| Compound | Space group | System | Functional | Remark | Result |
|---|---|---|---|---|---|
| ordered In<sub>0.75</sub>Al<sub>0.25</sub>As | P-43m | interstitial As | r²SCAN+rVV10 with HSE06 band edges | further charges may be stable | unpaired electrons (charge +3) 0.00; unpaired electrons (charge +1) 0.00; unpaired electrons (charge 0) 1 |
| Rb4RuO4 | C2/m | - | WC | - | largest spin moment on one atom 1.253 μB |
| La<sub>2</sub>SnO<sub>2</sub> | I4/mmm | - | r2SCAN | - | plasma frequency 4.04 eV; rms Fermi velocity 6.86 ×10⁵ m/s; resistivity times mean free path 26.9 ×10⁻¹⁶ Ω m²; lowest plasma frequency 0.59 eV; highest plasma frequency 4.92 eV; resistivity times mean free path along best axis 18.6 ×10⁻¹⁶ Ω m² |
| MnMoRh2 | P4/mmm | - | PBEsol | not the ground state | density of states within about 0.4 eV of the Fermi level 0.991 states/eV per atom; spin polarisation near the Fermi level 12.00 %; shear modulus (Hill average) 117.3 GPa; Young's modulus (Hill average) 296.8 GPa; elastic constant C11 384.0 GPa; elastic constant C12 37.03 GPa |
| columbite magnesium niobate | - | - | r²SCAN+rVV10 | - | bulk modulus 154 GPa |
| La<sub>3</sub>WO<sub>6</sub>(BO<sub>3</sub>) | P6<sub>3</sub> | T/K = 300 | r2SCAN | - | cubic forces at classical thermal displacements percent of harmonic 14; four phonon percent of heat carrying phonons scattering 14; tunnelling percent of conductivity 32 |
| W<sub>3</sub>Rh | Fm-3m | - | MS2 | - | volume 15.3 Å³/atom |
| NaBaP<sub>3</sub>O<sub>9</sub> | P2<sub>1</sub>2<sub>1</sub>2<sub>1</sub> | O vacancy, site 4a: 0.18 0.69 0.13 | HSE06 | further charges may be stable | transition level above valence band (+2/0) 2.66 eV; transition level below conduction band (+2/0) 4.80 eV |
| ScRhAs | P-62m | (10-10) facet, Rh termination above As | r2SCAN | - | work function 4.08 eV |
| NbPd<sub>9</sub>Zn<sub>2</sub> | P4/mmm | - | r2SCAN | - | states at the Fermi level 0.69 per eV per atom |
| Na<sub>2</sub>MgZnBi<sub>2</sub> | Ibam | - | r²SCAN+rVV10 | - | distance to the next valence band 0.00 eV |
| Ti2PdPt | P4/mmm | - | r2SCAN | - | sizes of spin moments (with spin-orbit coupling, Ti) 0.61 μB |
| amorphous SiCaO<sub>x</sub>N<sub>y</sub> (Si:Ca = 61:39, O:N = 55:45) | - | - | r²SCAN+rVV10 | a learned potential made the glass | density 2.894 g/cm³; Young's modulus 113.703 GPa; mean coordination of the cations 4.799; mean bond length 2.064 Å; formation energy -2.299 eV/atom |
| Ba<sub>2</sub>CaPt<sub>2</sub> | P4/mbm | - | r2SCAN | - | resistivity times mean free path along worst axis 119 ×10⁻¹⁶ Ω m² |
| BaCaTi<sub>2</sub>O<sub>6</sub> | Amm2 | - | r²SCAN + spin-orbit coupling | - | valence spin splitting 0.00 meV; conduction spin splitting 0.00 meV |
| Cu<sub>2</sub>CdHfSe<sub>2</sub>Te<sub>2</sub> | Fmm2 | (001) in-plane biaxial strain of -0.5% | r2SCAN | - | energy relative to the unstrained cell 0.234 meV/atom; mean in-plane stress, positive in tension -0.277 GPa |